{"formula": "rocksalt NNb", "xc": "DFT (PBE)", "unit cell volume (Z = 4) [Å³]": 87.23, "volume per atom [Å³]": 10.90}
{"formula": "Ti3NiSi4", "sg": "Pm", "xc": "PET-MAD-S 1.6 (machine-learned potential)", "unit cell volume [Å³]": 112.5, "number of atoms in the cell": 8}